Q: What does r²SCAN give for Hf₄Ti₂In₃ (C2/m)?
A: The orbital-resolved DOS at E_F for Hf 5d (eV⁻¹ per Hf atom) is 0.90, the orbital-resolved DOS at E_F for Ti 3d (eV⁻¹ per Ti atom) is 0.98, the orbital-resolved DOS at E_F for In 5s (eV⁻¹ per In atom) is 0.019 and the orbital-resolved DOS at E_F for In 5p (eV⁻¹ per In atom) is 0.25.

Q: What does r²SCAN give for GaRuO₄ (P2₁/c)?
A: The ΔE_f is -1.47 eV atom⁻¹.

Q: What does r²SCAN give for Ba₂Sr₃Ca₅ (C2/c)?
A: The distance to the convex hull is 42 meV/atom, the E_coh per atom is 1.95 eV atom⁻¹ and the mass per unit volume is 2.35 g/cm³.

Q: What does r²SCAN give for Ca₃Ga₂Sn₂SiO₁₂(110) (I4₁/acd)?
A: The surface ionization potential (IP) is 5.51 eV.

Q: What does r2SCAN+rVV10 give for C₁₆H₁₂Ca₃N₂O₁₆ (P-1)?
A: The average volume per atom is 10.7 Å³ per atom.

Task: estimate the r²SCAN result for Nb4InC2N (P-6m2).
Answer: mean Bader charge on niobium atoms 1.50 e, mean Bader charge on indium atoms -0.52 e, mean Bader charge on carbon atoms -1.91 e and mean Bader charge on nitrogen atoms -1.66 e

Q: What does r²SCAN give for ScZrZn2 (P4/mmm)?
A: The orbital-resolved DOS at E_F for Sc 3d (eV⁻¹ per Sc atom) is 0.90, the orbital-resolved DOS at E_F for Zr 4d (eV⁻¹ per Zr atom) is 1.12 and the orbital-resolved DOS at E_F for Zn 3d (eV⁻¹ per Zn atom) is 0.018.

Task: estimate the HSE06 result for Ba2LaNbO6 (Fm-3m).
Answer: calculated lowest direct bandgap 4.605 eV

Task: estimate the r2SCAN, harmonic result for CoAl5(BO3)6 (P-3).
Answer: minimum optical phonon frequency at q = 0 (r2SCAN, imaginary given as negative) 131 cm⁻¹, r2SCAN maximum zone-center phonon frequency without the nonanalytic correction 1276 cm⁻¹, softest cell-doubling zone-boundary phonon in r2SCAN (imaginary frequencies given as negative) 66 cm⁻¹, most negative vibrational frequency with the r2SCAN meta-GGA (0 if all frequencies are real) 0 cm⁻¹, r²SCAN maximum phonon frequency ω_max 1429 cm⁻¹ and average phonon frequency (r2SCAN) 613 cm⁻¹

Task: estimate the r2SCAN+U+rVV10 result for TlCoAsCl6 (P312).
Answer: valence-band hole effective mass within the ab plane 2.1 m_e and hole effective mass along c 1.2 m_e

Q: What does r2SCAN+rVV10 give for non-crystalline Sb₀.₁₃Te₀.₈₇ (remark: a learned potential made the glass; this method failed its lab check; its conductivities tend to be low)?
A: The Allen–Feldman thermal conductivity κ_AF at T = 600 K is 0.151 W/m·K.

Q: What does r²SCAN give for Ti₂Pd₂Pt (Cmcm)?
A: The plasma frequency ω_p is 2.89 eV, the r.m.s. Fermi speed is 2.87 ×10⁵ m/s, the ρλ is 18.5 ×10⁻¹⁶ Ω m², the lowest Drude plasma frequency is 2.34 eV, the plasma frequency along the direction where it is highest is 3.17 eV and the ρ_0λ along the best axis is 15.4 ×10⁻¹⁶ Ω m².

Q: What does HSE06 give for Mg₃SnSe₄ (I-42m)?
A: The calculated lowest direct bandgap is 2.366 eV and the hole effective mass (harmonic mean over directions) is 0.698 m_e.

Q: What does r²SCAN give for Ba6Zn6Ge3Sn2Si (P-62m)?
A: The mass per unit volume is 5.431 g/cm³, the mean nearest-neighbour (NN) spacing is 2.882 Å, the unit-cell parameter a is 7.796 Å, the lattice parameter c is 9.875 Å, the average distance from Sn to its 3 nearest neighbors is 2.682 Å and the average distance from Si to its 3 nearest neighbors is 2.439 Å.

Q: What does r2SCAN+rVV10 give for Lu(OH)2Cl (Pnma)?
A: The vibrational contribution to the free energy at 50 K is 139 meV/atom, the vibrational contribution to the free energy at 100 K is 138 meV/atom, the vibrational contribution to the free energy at 200 K is 129 meV/atom, the vibrational contribution to the free energy at 298 K is 114 meV/atom, the vibrational contribution to the free energy at 600 K is 36 meV/atom and the vibrational contribution to the free energy at 1000 K is -115 meV/atom.

Task: estimate the r²SCAN result for MgHf2Pd3 (P-3m1).
Answer: mean Bader charge on magnesium atoms 1.57 e, mean Bader charge on hafnium atoms 1.69 e and mean Bader charge on palladium atoms -1.65 e

Q: What does r²SCAN give for CaMgAg₂Al₂ (P-3m1)?
A: The plasma frequency ω_p is 5.92 eV, the r.m.s. Fermi speed is 8.48 ×10⁵ m/s, the ρλ is 12.6 ×10⁻¹⁶ Ω m², the lowest Drude plasma frequency is 3.88 eV, the plasma frequency along the direction where it is highest is 6.71 eV and the ρ_0λ along the best axis is 10.3 ×10⁻¹⁶ Ω m².

Task: estimate the r2SCAN+D3(BJ) result for C₁₆H₂Br₂F₁₀N₄ (P-1) (remark: doubtful).
Answer: hole effective mass (harmonic mean over directions) 2.519 m_e

Task: estimate the r2SCAN+rVV10 result for Ba₂ZnBi₂ (Ibam).
Answer: r2SCAN phonon thermal conductivity in the a direction at room temperature from Boltzmann transport theory 1.38 W/m·K, b-axis lattice thermal conductivity at room temperature from the Boltzmann transport equation with r2SCAN 1.08 W/m·K, c-axis phonon thermal conductivity κ_ph at room temperature (Boltzmann transport equation, r²SCAN meta-GGA) 1.56 W/m·K, phonon MFP at 50% of cumulative κ_L at room temperature from the Boltzmann transport equation with r2SCAN 20.4 nm, direction-averaged phonon thermal conductivity of the isotopically pure crystal at room temperature from the Boltzmann transport equation with r2SCAN 1.34 W/m·K and four-phonon contribution to the total scattering rate of heat-carrying phonons at room temperature (BTE, r2SCAN) 6.2 %

Task: estimate the r2SCAN+rVV10 result for TlMgTeI (P3m1).
Answer: ab-plane effective electron mass 0.58 m_e and effective mass of electrons along the crystallographic c axis 0.28 m_e

Task: estimate the r²SCAN result for substitutional Y on the Al site paired with substitutional Li on the Al site (Y_Al–Li_Al) in wurtzite AlN.
Answer: pairing energy (> 0 is attractive) for Li_Al⁻ + Y_Al⁰ -> (Li_Al–Y_Al)⁻ 0.31 eV and pairing energy (> 0 is attractive) for Li_Al²⁻ + Y_Al⁰ -> (Li_Al–Y_Al)²⁻ 0.18 eV

Task: estimate the r²SCAN result for Y₂PtZn (Amm2).
Answer: optical reflectivity R at 450 nm 43 %, optical reflectivity R at 550 nm 57 %, optical reflectivity R at 633 nm 63 % and optical reflectivity R at 650 nm 64 %

Q: What does r2SCAN+rVV10 give for the (001) surface of In2TeS2 (I41md) (ending in half a plane of In over 2 S)?
A: The work function Φ is 5.93 eV.

Q: What does DSH give for Ca4AsP11 (P1)?
A: The calculated band gap is 1.93 eV.

Task: estimate the r2SCAN with spin–orbit coupling result for electrons in AgSn2As3 (Cc) (remark: The undoped crystal's own electrons and holes change the coefficient by 10 μV/K or more up to 10¹⁹ per cm³ at 300 K, up to 10²⁰ at 600 K and up to 10²⁰ at 900 K, and the second set's often at heavier doping and lower temperature too. Those values, of which some even have their sign reversed, hang on the overlap, and on giving electrons and holes the same relaxation time. r2SCAN can close a real gap. HSE06 gives these bands a gap of 0.04 eV).
Answer: peak thermoelectric power factor per relaxation time at 600 K for a thermopower magnitude of 100 μV/K or more 25 ×10¹⁰ W/(m K² s) and peak thermoelectric power factor per relaxation time at 900 K for a thermopower magnitude of 100 μV/K or more 48 ×10¹⁰ W/(m K² s)

Task: estimate the r²SCAN result for Mg2B (R-3m).
Answer: orbital-resolved DOS at E_F for B 2p (eV⁻¹ per B atom) 0.22

Task: estimate the r²SCAN result for Ni₆Ga₂H (Fm-3m).
Answer: optical reflectivity R at 450 nm 59 %, optical reflectivity R at 550 nm 71 %, optical reflectivity R at 633 nm 70 % and optical reflectivity R at 650 nm 71 %

Q: What does r2SCAN+rVV10 give for Ba₃Pt₂As₄ (C2/m)?
A: The bare intraband plasma frequency ħω_p is 2.28 eV, the minimum principal-axis bare plasma energy ħω_p,min is 1.25 eV, the position of the lowest plasmon resonance is 12.14 eV, the opaque-surface solar absorptance α_sol is 59 %, the visible light transmittance of a 10 nm film is 32 % and the hyperbolic bandwidth is 0.05 eV.

Task: estimate the r²SCAN result for RhIrP6 (C2/m).
Answer: density of states at the Fermi level with spin-orbit coupling 0.011 per eV per atom and cohesive energy including spin-orbit coupling 4.70 eV atom⁻¹

Q: What does HSE06 give for DyPtSb(100) (F-43m) (terminated by half a plane of Pt, with DySb beneath, from the bulk band edges) (remark: 4f levels left out)?
A: The surface ionization potential (IP) is 3.94 eV.

Q: What does r2SCAN+rVV10 give for a disordered solid solution of Mo₀.₉₅Zr₀.₀₅S₂ (R3m)?
A: The average volume per atom is 18.1 Å³ per atom.

Task: estimate the r2SCAN+rVV10 result for Ge3Se2I2 (C2/m).
Answer: electron effective mass m* 0.25 m_e